Calculated properties

* Pd₂AsTe [P2₁/c, monoclinic]: r²SCAN, harmonic highest lattice vibrational frequency from the r2SCAN meta-GGA 197 cm^-1, min. cell-doubling phonon freq. (r2SCAN, imaginary as negative) 24 cm^-1, first phonon band gap edge ratio from r2SCAN (upper/lower, 1 when there is no gap) 1, RMS displacement of Te along one axis at 0 K (r2SCAN) 0.0384 angstrom, Te phonon band center from r2SCAN 110 cm^-1, average force constant of the Te atoms from the r2SCAN meta-GGA 103 N/m
* NiMgPr₂O₆ [P31c, trigonal]: r²SCAN, harmonic highest lattice vibrational frequency from the r2SCAN meta-GGA 740 cm^-1, min. cell-doubling phonon freq. (r2SCAN, imaginary as negative) 50 cm^-1, first phonon band gap edge ratio from r2SCAN (upper/lower, 1 when there is no gap) 1.04, RMS displacement of Ni along one axis at 0 K (r2SCAN) 0.0326 angstrom, Ni phonon band center from r2SCAN 380 cm^-1, average force constant of the Ni atoms from the r2SCAN meta-GGA 609 N/m
* Zr₅C₄O [R-3m, rhombohedral]: r²SCAN, harmonic highest lattice vibrational frequency from the r2SCAN meta-GGA 655 cm^-1, min. cell-doubling phonon freq. (r2SCAN, imaginary as negative) 49 cm^-1, top-to-bottom frequency ratio of the lowest-lying gap in the r2SCAN phonon spectrum (set to 1 in the absence of a gap) 1.129